Compound; Symmetry; Method; Result
MoCo3; P-6m2; PBE; cell volume V (4 atoms) 48.78 Å³
FrZn4P3; P4/mmm; r2SCAN; "cell volume V 174.8 Å³; number of atoms in the cell 8; volume per atom 21.85 Å³"
AuZn2Al; I-4m2; r2SCAN; cell volume V (Z = 2) 122.3 Å³
SrNbNO2; I4cm; HSE06; "cell volume V 267.2 Å³; number of formula units Z 4; volume per atom 13.36 Å³"
LiLuWO5; P2_1/c; HSE06; cell volume V (Z = 4) 393.3 Å³
LiSrBi; Pnma; PBE; "cell volume V 352.6 Å³; number of formula units Z 4"
In4Te3N; Pm-3m; PET-OMAD-S (machine-learned potential); "cell volume V 206.7 Å³; number of atoms in the cell 8"
PbBi2S4; R-3m; r2SCAN+rVV10; "cell volume V (hexagonal axes) 548.9 Å³; number of formula units Z 3; volume per atom 26.14 Å³"
Y2ZnGeO6; C2/c; r2SCAN; "cell volume V 1081 Å³; number of formula units Z 8; volume per atom 13.51 Å³"
BiLuO3; R3c; PBEsol; "cell volume V (hexagonal axes) 445.7 Å³; number of formula units Z 6; volume per atom 14.86 Å³"
NiAu4In; P4/mmm; r2SCAN; "cell volume V 102.1 Å³; number of formula units Z 1"
Cu3Au-type PuPd3; -; PBEsol; "cell volume V 65.79 Å³; number of formula units Z 1; volume per atom 16.45 Å³"